Calculated properties

1. ordered Al<sub>0.75</sub>Ga<sub>0.25</sub>Te<sub>0.25</sub>Se<sub>0.75</sub> in Cm: PET-MAD-S 1.6+D3(BJ) (machine-learned potential) volume of the unit cell (16 atoms) 418.8 Å³
2. C<sub>28</sub>H<sub>24</sub>N<sub>2</sub>O<sub>4</sub>S<sub>4</sub> in P-1: rVV10 (remark: doubtful: the cell isn't fully relaxed) unit cell volume (Z = 1) 621.6 Å³, volume per atom 10.03 Å³